Calculated properties

[PBEsol] tetragonal Ru4Ta4HfMg5Na2 (P4mm): unit cell volume (Z = 1) = 311.0 Å³
[r²SCAN] KLiCdO2 (C2/m): conventional cell volume = 305.0 Å³, number of formula units Z = 4
[PBEsol] inverse perovskite Sr3GeO (Pnma): volume of the conventional unit cell = 501.6 Å³, number of formula units Z = 4, volume per atom = 25.08 Å³
[PBEsol] rhombohedral LuPO3 (R-3c): unit cell volume (hexagonal axes, 30 atoms) = 381.4 Å³, volume per atom = 12.71 Å³
[r²SCAN] TaPtNiCu (I-4m2): cell volume V = 109.3 Å³, number of formula units Z = 2
[vdW-DF-cx] W (Im-3m): unit-cell volume = 31.44 Å³, number of atoms in the cell = 2
[r²SCAN] Cs2ThBr6 (Fm-3m): unit cell volume = 1449 Å³, number of formula units Z = 4
[SevenNet-0 (machine-learned potential)] tetragonal BiTiLa2O6 (P4/mmm): unit cell volume (10 atoms) = 150.8 Å³
[LDA] trigonal HfSiC2 (P3m1): unit-cell volume = 50.87 Å³, number of atoms in the cell = 4
[r²SCAN] tetragonal Ru4CaB4 (P42/nmc): unit cell volume (18 atoms) = 208.3 Å³
[PET-OMat-S (machine-learned potential)] orthorhombic Ga4PAs3 (Amm2): unit cell volume = 368.9 Å³, number of formula units Z = 2, volume per atom = 23.06 Å³
[LDA] orthorhombic PdY2Ge (Amm2): volume of the conventional unit cell (Z = 2) = 172.3 Å³, volume per atom = 21.53 Å³
[PBE+U] monoclinic Cu4NiGd2B4 (C2/m): cell volume V (Z = 2) = 284.2 Å³
[rev-vdW-DF2] hexagonal SnZnTe2 (P-6m2): cell volume (Z = 2) = 303.6 Å³, volume per atom = 37.95 Å³
[r²SCAN] Cu2GeS3 (Fdd2): unit-cell volume = 1753 Å³, number of formula units Z = 16, volume per atom = 18.26 Å³
[SevenNet-0 (machine-learned potential)] RuNi3Ti3Al (R3m): conventional cell volume (hexagonal axes) = 325.9 Å³, number of atoms in the cell = 24